First-principles data

MnAl6Ge2 (space group P-62m)
functional: r2SCAN
V/N: 15.8 Å^3/atom

CoTl3Cl5 (space group I4/mcm, No. 140)
functional: r²SCAN+U+rVV10
average cobalt spin moment with its induced spin polarisation included: 3 μ_B

CoCO3F (space group Pnma, No. 62)
functional: r²SCAN+U+rVV10
computed Eg^dir: 2.48 eV

WCaSrBaO6 (space group Cm, No. 8)
functional: HSE06
computed Eg^dir: 4.52 eV
computed band gap with SOC: 4.50 eV

4H-SnS2 (space group P6_3mc, No. 186), -1% uniaxial deformation along [11-20]
functional: LDA
strong-absorption edge at α = 10 × 10⁴ cm⁻¹: 2.462 eV
reflectance (589 nm): 30.02 %
optical constant n at 589 nm: 3.396
k at 589 nm: 0.294
optical constant n at 193 nm: 2.345
k at 193 nm: 2.576
measured: unstrained SnS2 (P-3m1): refractive index = 2.85 (at 589 nm, middle principal value)

RhPbF6 (space group R-3, No. 148)
functional: BEEF-vdW
net magnetic moment μ: 0.12 μB/atom

SnAcRbS3 (space group P2_1/m, No. 11)
functional: r²SCAN+rVV10
nearest-neighbour bond length d(Sn–S): 2.52 Å
nearest-neighbour bond length d(Ac–S): 2.94 Å
nearest-neighbour bond length d(Rb–S): 3.37 Å

W(110)/S-terminated Ti2SC(0001)
functional: r²SCAN+rVV10
interfacial work of separation: 3.13 J m⁻²
Wad (capped at 2γ_metal): 3.13 J m⁻²
contact angle: 102 degrees
equilibrium interface separation deq: 1.85 Å

C4H5N3O2 (space group P1, No. 1), -1% uniaxial deformation along [010]
functional: HSE06+D3
computed VBM–CBM gap: 3.36 eV

ordered BeGe0.5Si0.5P2 (space group I-4, No. 82)
functional: r2SCAN
volumetric mass density: 2.95 g/cm³
energy relative to competing phases: 1 meV per atom
energy of cohesion: 4.11 eV atom⁻¹

Cu3BiK2F12 (space group R-3m, No. 166)
functional: r2SCAN
V/N: 14.2 Å^3/atom

ordered Zr0.5Ti0.5Nb (space group P4mm, No. 99)
functional: r2SCAN
N_4d(EF) of Zr in states/(eV·Zr atom): 1.08
N_3d(EF) of Ti in states/(eV·Ti atom): 1.29
N_4d(EF) of Nb in states/(eV·Nb atom): 1.07

NiLa2As2 (space group I4/mmm, No. 139)
functional: r2SCAN
lowest q = 0 optical phonon frequency ν_opt (minus sign if imaginary): 48.71 cm^-1

Al4Fe2HfSc (space group Pm, No. 6)
functional: r2SCAN
⟨q_Bader⟩(Sc): 1.50 e
⟨q_Bader⟩(Hf): 1.33 e
⟨q_Bader⟩(Fe): -2.64 e
⟨q_Bader⟩(Al): 0.61 e

Te3Se4 (space group C2/m, No. 12), holes
functional: r²SCAN+SOC
remark: The undoped crystal's own electrons and holes change the coefficient by 10 μV/K or more up to 10²¹ per cm³ at 300 K, up to 10²¹ at 600 K and up to 10²¹ at 900 K, and the second set's often at heavier doping and lower temperature too. Those values, of which some even have their sign reversed, hang on the overlap, and on giving electrons and holes the same relaxation time. r2SCAN can close a real gap. HSE06 gives these bands no gap
Seebeck coefficient (1e+18 cm⁻³ doping, 300 K): 0 μV K⁻¹
Seebeck coefficient (1e+19 cm⁻³ doping, 300 K): 0 μV K⁻¹
Seebeck coefficient (1e+20 cm⁻³ doping, 300 K): -1 μV K⁻¹
Seebeck coefficient (1e+21 cm⁻³ doping, 300 K): -6 μV K⁻¹

Sm5Ge3C (space group P6_3/mcm, No. 193)
functional: r2SCAN
ρλ product along the least favorable axis: 84.3 ×10⁻¹⁶ Ω m²

BaCuMg2S4 (space group Cmcm)
functional: r2SCAN
N_5d(EF) of Ba in states/(eV·Ba atom): 0.11
N_3d(EF) of Cu in states/(eV·Cu atom): 1.15
N_3p(EF) of S in states/(eV·S atom): 0.68

Bi2Se2S (space group R-3m, No. 166), electrons
functional: HSE06+SOC
peak τ-scaled power factor σS²/τ at 300 K under the constraint abs(S) ≥ 100 μV K⁻¹: 1.3 ×10¹⁰ W/(m K² s)
peak τ-scaled power factor σS²/τ at 600 K under the constraint abs(S) ≥ 100 μV K⁻¹: 5.2 ×10¹⁰ W/(m K² s)

Fe2Cs3Br9 (space group P6_3/mmc, No. 194)
functional: r²SCAN+U+rVV10
conduction-band effective mass: 8.80 m0

laurionite-type PbOHI, C_O defect, in equilibrium with the host's decomposition products
functional: r²SCAN with HSE06 band edges
formation energy in the +2 charge state with the Fermi level at the valence band maximum: 1.87 eV
formation energy in the +1 charge state with the Fermi level at the valence band maximum: 3.42 eV
formation energy in the 0 charge state with the Fermi level at the valence band maximum: 5.24 eV
formation energy in the -1 charge state with the Fermi level at the valence band maximum: 7.05 eV

Ti2In2O7 (space group C2/m, No. 12), V_In defect, at the chemical potential limit most favorable to the defect
functional: r²SCAN with HSE06 band edges
formation energy in the +3 charge state with the Fermi level at the valence band maximum: 2.94 eV
formation energy in the +2 charge state with the Fermi level at the valence band maximum: 3.03 eV
formation energy in the +1 charge state with the Fermi level at the valence band maximum: 4.23 eV
formation energy in the 0 charge state with the Fermi level at the valence band maximum: 5.89 eV
formation energy in the -2 charge state with the Fermi level at the valence band maximum: 9.46 eV
formation energy in the -3 charge state with the Fermi level at the valence band maximum: 11.33 eV

Ag2MgBaAs2O8 (space group P-3, No. 147)
functional: HSE06
computed VBM–CBM gap: 3.54 eV

ZrY5N6 (space group C2/m, No. 12), (010) surface, 10.2 Å thick film
functional: PBEsol
DOS near EF (about ±0.2 eV): 0.257 states/eV per atom

FeCo2Pt5Ni2 (space group P2/m)
functional: r2SCAN
bulk modulus: 230 GPa

Zn3PdTi2 (space group Fmmm, No. 69)
functional: r2SCAN
elastic shear modulus: 45.3 GPa
E-modulus: 121 GPa
lateral contraction ratio ν: 0.33
volumetric mass density: 7.43 g/cm³
hydrostatic bulk modulus: 116 GPa
Ranganathan–Ostoja-Starzewski anisotropy index: 1.6

NiBaF6 (space group R-3m, No. 166)
functional: r2SCAN
V/N: 13.5 Å^3/atom

TiZnO3 (space group Cmc2_1, No. 36)
functional: HSE06
computed minimum vertical band gap: 4.189 eV
measured: TiZnO3 (R-3): band gap = 3.1 eV

UHgCa2S6 (space group R3, No. 146)
functional: r²SCAN+rVV10
band center ε_3p − E_VBM of occupied S states: -1.45 eV

Mg2CaAs2 (space group P-3m1, No. 164), Co_Mg defect
functional: r²SCAN with HSE06 band edges
FWHM at 300 K of the luminescence from hole capture by a centre of charge -1: 0.28 eV

NbCaO2N (space group Pmc2_1, No. 26)
functional: r2SCAN
⟨q_Bader⟩(Ca): 1.59 e
⟨q_Bader⟩(Nb): 2.65 e
⟨q_Bader⟩(O): -1.34 e
⟨q_Bader⟩(N): -1.56 e

ordered W0.5Mo0.5TeSe (space group P-3m1, No. 164)
functional: r²SCAN+rVV10
average atomic basin volume of tungsten from Bader analysis: 14.9 Å3
average atomic basin volume of molybdenum from Bader analysis: 15.5 Å3
average atomic basin volume of tellurium from Bader analysis: 28.7 Å3
average atomic basin volume of selenium from Bader analysis: 25.1 Å3

BeZn4S5 (space group I-4m2), -1.2% biaxial strain in the (001) plane
functional: HISS
V/N: 18.2 Å^3/atom